Formula & Symmetry & Theory & Vibrational Helmholtz energy A$_{vib}$ at 50 K [meV/atom] & Vibrational Helmholtz energy A$_{vib}$ at 100 K [meV/atom] & Vibrational Helmholtz energy A$_{vib}$ at 200 K [meV/atom] & Vibrational Helmholtz energy A$_{vib}$ at 298 K [meV/atom] & Vibrational Helmholtz energy A$_{vib}$ at 600 K [meV/atom] & Vibrational Helmholtz energy A$_{vib}$ at 1000 K [meV/atom] \\
\hline
NaNd2IrO6 & P21/c & DFT-r2SCAN & 59 & 57 & 46 & 27 & -68 & -251 \\
WZn$_{2}$MgN$_{4}$ & I$\bar{4}$2m & DFT-r2SCAN & 72 & 70 & 61 & 45 & -39 & -205 \\
AuNdGe & P6$_{3}$mc & DFT-r2SCAN & 19 & 12 & -16 & -56 & -223 & -504 \\
In$_{5}$AgO$_{8}$ & F$\bar{4}$3m & DFT-r2SCAN & 55 & 53 & 41 & 20 & -80 & -270 \\
Gd$_{4}$Ca$_{3}$O$_{9}$ & R3 & DFT-r2SCAN & 50 & 48 & 35 & 13 & -94 & -292 \\
YbClF & P4/nmm & DFT-r2SCAN & 33 & 29 & 10 & -19 & -151 & -385 \\
PtLaO$_{3}$ & Pbcm & DFT-r2SCAN & 55 & 52 & 39 & 17 & -87 & -282 \\
ScAgBaS$_{3}$ & P2$_{1}$/m & DFT-r2SCAN & 31 & 26 & 6 & -25 & -162 & -404 \\
CaO$_{2}$H$_{2}$ & C2/c & DFT-r2SCAN & 154 & 153 & 146 & 132 & 61 & -82 \\
NaCaVO4 & Cmcm & DFT-r2SCAN & 66 & 64 & 53 & 35 & -58 & -237 \\
F1 Mo1 O4 Tb1 & No. 14 & DFT-r2SCAN & 66 & 64 & 53 & 34 & -60 & -240 \\
Cr$_{2}$BaAs$_{2}$ & I4/mmm & DFT-r2SCAN & 27 & 22 & 0.0 & -33 & -178 & -430 \\